Computed values

Q: What does N12 give for ScAlWO6 (P-31c)?
A: The unit-cell volume (18 atoms) is 184.0 Å³.

Q: What does DFT-r2SCAN give for magnesium metagermanate (R32)?
A: The cell volume V (hexagonal axes) is 289.1 Å³, the number of formula units Z is 6 and the volume per atom is 9.635 Å³.

Q: What does r2SCAN+U give for CaMg30TiO32 (P4/mmm)?
A: The unit-cell volume (64 atoms) is 608.6 Å³.

Task: estimate the DFT-r2SCAN result for Hf4PbC3Bi (P2/m).
Answer: conventional cell volume 325.8 Å³ and number of formula units Z 2

Task: estimate the DFT-PBEsol result for SrTl (Pm-3m).
Answer: unit cell volume 65.16 Å³ and number of atoms in the cell 2

Q: What does PET-OMAD-S+D3(BJ) (machine-learned potential) give for Cs2Pb2Br3Cl3 (Fmmm)?
A: The cell volume V is 1460 Å³, the number of formula units Z is 4 and the volume per atom is 36.51 Å³.

Q: What does DFT-PBEsol give for Sc2N (R-3m)?
A: The unit cell volume (hexagonal axes) is 140.1 Å³ and the number of formula units Z is 3.

Q: What does rSCAN give for Ta3Rh (Fm-3m)?
A: The cell volume V (16 atoms) is 267.6 Å³.

Q: What does DFT-r2SCAN give for Ti2Pd2Ni2InAl (P-4m2)?
A: The unit cell volume is 116.3 Å³, the number of formula units Z is 1 and the volume per atom is 14.54 Å³.

Q: What does DFT-PBEsol give for Cs4Te3Se3 (P1)?
A: The unit cell volume is 383.9 Å³ and the number of formula units Z is 1.

Q: What does DFT-PBEsol give for AgSbS (C2/m)?
A: The unit cell volume (12 atoms) is 272.2 Å³.

Q: What does PBE+D3 give for α-PdSn2?
A: The cell volume (Z = 16) is 1037 Å³ and the volume per atom is 21.60 Å³.

Q: What does r2SCAN+D3(BJ)-ATM give for AlBNSb (P-6m2) (remark: doubtful: it relaxed to a cell whose proportions differ from the given one's by over 8%)?
A: The unit cell volume is 69.04 Å³ and the number of atoms in the cell is 4.

Task: estimate the PET-MAD-S 1.6 (machine-learned potential) result for Mo2Si3C5 (Imm2).
Answer: unit cell volume 226.9 Å³ and number of formula units Z 2

Q: What does DFT-r2SCAN give for ZrFe6Ge6 (P6/mmm)?
A: The volume of the unit cell (Z = 1) is 180.7 Å³.

Q: What does DFT-PBEsol give for ordered Hf0.5Zr0.5Ge0.5Si1.5N4 (Pm)?
A: The unit cell volume (14 atoms) is 173.8 Å³.